DFT results

compound	symmetry	case	method	remark	result	experiment
tetragonal K₂Ca₂BiAs	P4mm, #99	-	HSE06 hybrid DFT	-	computed bandgap 1.63 eV	-
rhombohedral PbB₂HfSe₆	R3̄, #148	-	HSE06 hybrid DFT	-	ΔEf -0.53 eV/atom	-
HfGaSi	Cmcm	-	r2SCAN meta-GGA	-	Fermi-level density of states 0.36 per eV per atom	-
Mg2NCl	R-3m	-	r2SCAN meta-GGA	-	net magnetization 0.00 μ_B/atom	-
chalcopyrite ZnSnP2	I-42d	+1% biaxial strain in the (110) plane	PET-OMAD-S (machine-learned potential)	-	total energy per atom referenced to zero strain 1.952 meV/atom; average in-plane stress (tensile positive) 1.388 GPa	-
monoclinic CoC₂O₄·2H₂O(100) slab	C2/c, #15	H-terminated, with O beneath	r2SCAN+U+rVV10	-	specific surface energy 0.30 J m⁻²	-
orthorhombic Tl₂AgBr₂Cl	Cmc2₁, #36	-	r2SCAN+rVV10	-	mh* along b 1.4 m0; mh* (∥ c) 1.9 m0; mh* (∥ a) 2.3 m0	-
cubic La₆C₂InSb	Fm3̄m, #225	-	r2SCAN meta-GGA	-	bulk modulus K 64 GPa	-
Mn3SnO8	P63mc	-	r2SCAN+U	-	energy above the ground-state hull 65 meV/atom; D_calc 5.19 g/cc; spin-orbit-corrected formation energy per atom -1.805 eV/atom	-
tetragonal SrPdSn₃	I4mm, #107	-	PBEsol+SOC	-	TCR at room temperature 0.34 % per K; specific electrical resistance at 77 K 5.0 μΩ cm; ρ_wire (8 nm, 300 K, best of three axes) 41 μΩ cm; current-weighted electron mean free path at room temperature 9.1 nm; Drude momentum relaxation time at room temperature 11 fs; electronic thermal conductivity κe at room temperature estimated using the Wiedemann-Franz law 31 W/m·K	-
MnWO4	P2/c	-	LAK	-	spin contribution to the Mn magnetic moment 4.15 μ_B	ordered moment = 4.42 μB (for Mn)
monoclinic Bi₄SOSe₂Cl₄	Cm, #8	-	rVV10	-	conduction-band effective mass 0.52 m0	-
ZrCoGa	P-62m	-	r2SCAN meta-GGA	-	occupation n_4p per Ga atom 2.4; band center ε_4p − EF of occupied Ga states -2.80 eV	-
monoclinic Rh₄IrCu	C2/m, #12	-	r2SCAN meta-GGA	-	mean net atomic charge of Rh from Bader analysis -0.01 e; mean net atomic charge of Ir from Bader analysis -0.22 e; mean net atomic charge of Cu from Bader analysis 0.27 e	-
CrPt4CuGa2	P4/mmm	-	r2SCAN+SOC	-	μ_orb of Pt (spins ∥ c) -0.009 μ_B; orbital moment μL of Pt for spins parallel to the a axis -0.004 μ_B	-
IrPd2Zn4	I4/mmm	-	r2SCAN meta-GGA	-	second-order elastic constant C11 221 GPa; second-order elastic constant C12 112 GPa; second-order elastic constant C13 133 GPa; second-order elastic constant C33 183 GPa; second-order elastic constant C44 89.3 GPa; second-order elastic constant C66 72.0 GPa	-
Ag10Si3S11	P-1	Si vacancy, site 2i at 0.19 0.18 0.06, in the growth that favours it most	r2SCAN with HSE06 band edges	-	defect formation energy ΔHD,q (q = +2, EF = EV) 1.06 eV; defect formation energy ΔHD,q (q = +1, EF = EV) 1.68 eV; defect formation energy ΔHD,q (q = 0, EF = EV) 1.97 eV; defect formation energy ΔHD,q (q = -4, EF = EV) 6.37 eV	-
CuInW2O8	C2/c	Cu on In's site, in the growth that favours it most	r2SCAN with HSE06 band edges	further charges may be stable	defect formation energy at mid-gap -0.31 eV	-
LaAu2Al	R-3m	-	r2SCAN meta-GGA	-	occupation n_3p per Al atom 2.5; band center ε_3p − EF of occupied Al states -3.04 eV	-
YPt2CuSi2	P-3m1	-	r2SCAN meta-GGA	-	CIE 1976 lightness 79; a* coordinate in CIELAB color space 4; b* value 24; C* (CIELAB color) 24	-
orthorhombic Ba₅(BO₃)₃Cl	C222₁, #20	-	r2SCAN meta-GGA	signs depend on the cell's orientation	second-harmonic generation coefficient d14 -0.58 pm/V	-
monoclinic RbNdW₂O₈	C2/c, #15	calculated at 600 K	r2SCAN meta-GGA	-	lattice thermal conductivity κL 1.7 W/m·K; isotopically pure lattice thermal conductivity 1.7 W/m·K; κL at 100 nm grain size 1.5 W/m·K; lattice thermal diffusivity αL 0.62 mm²/s; constant-volume volumetric heat capacity ρc_v 2.71 MJ/(m³ K); specific-heat-weighted anharmonic phonon linewidth in percent of frequency 3.8	-
monoclinic La₂SiO₅ (010) with a tetragonal InGaSb₂ (100) [zincblende (110)] overlayer	-	-	r2SCAN+rVV10 with HSE06 band edges	-	valence band offset ΔEv (positive if lower in La₂SiO₅) 3.58 eV	-
Cs2NiF6	Fm-3m	holes	r2SCAN+U+SOC	The holes are so heavy that they may hop rather than move in bands, which the calculation assumes	900 K Seebeck coefficient when doped to 1e+18 carriers per cubic centimeter 927 uV/K; 900 K Seebeck coefficient when doped to 1e+19 carriers per cubic centimeter 728 uV/K; 900 K Seebeck coefficient when doped to 1e+20 carriers per cubic centimeter 530 uV/K; 900 K Seebeck coefficient when doped to 1e+21 carriers per cubic centimeter 333 uV/K	-
monoclinic Ba₃Mg₇Zn₄	C2/m, #12	-	r2SCAN meta-GGA	-	real part of the relative permittivity at 633 nm -12; ε2 at 633 nm 14	-
orthorhombic Ba₄GaGe₃	Pmm2, #25	-	r2SCAN meta-GGA	-	occupation n_4s per Ge atom 1.6; band center ε_4s − EF of occupied Ge states -7.96 eV; occupation n_4p per Ge atom 3.6; band center ε_4p − EF of occupied Ge states -1.87 eV	-
Rb3HgNp2O9	P-3m1	-	r2SCAN meta-GGA	-	net magnetization 0.07 μ_B/atom	-
BaPd4Au8	I4/mmm	-	r2SCAN meta-GGA	-	DOS at EF with SOC 0.37 per eV per atom	-
Zn2Sn2As3N	C2	Zn vacancy, in equilibrium with the phases into which the crystal would decompose	r2SCAN with HSE06 band edges	further charges may be stable	defect formation energy ΔHD,q (q = +2, EF = EV) 2.54 eV; defect formation energy ΔHD,q (q = +1, EF = EV) 2.39 eV; defect formation energy ΔHD,q (q = 0, EF = EV) 2.27 eV; defect formation energy ΔHD,q (q = -2, EF = EV) 3.25 eV	-
InAs–In₀.₂₅Al₀.₇₅As₀.₃₁₂₅Sb₀.₆₈₇₅ heterointerface, pseudomorphic on InP(001)	-	-	HSE06+SOC	-	conduction band offset ΔEc (positive if lower in InAs) 1.12 eV; valence band offset ΔEv (positive if lower in In₀.₂₅Al₀.₇₅As₀.₃₁₂₅Sb₀.₆₈₇₅) -0.262 eV; computed energy gap of InAs 0.319 eV; computed energy gap of In₀.₂₅Al₀.₇₅As₀.₃₁₂₅Sb₀.₆₈₇₅ 1.18 eV	-
monoclinic C₁₂H₁₀O₁₂Pb₃	C2/c, #15	-	r2SCAN+rVV10 shifted to the HSE06 gap	-	long-wavelength index of refraction 1.83; ε_inf 3.36; index of refraction at 589 nm 1.87; optical anisotropy Δn in the long-wavelength limit 0.050; optical birefringence at 589 nm 0.053; reciprocal dispersive power 36	-
orthorhombic Y₃CuSn₂	Pnma, #62	-	r2SCAN meta-GGA	-	dNN(Cu–Sn) 2.66 angstrom; dNN(Y–Cu) 2.90 angstrom; dNN(Y–Sn) 3.12 angstrom	-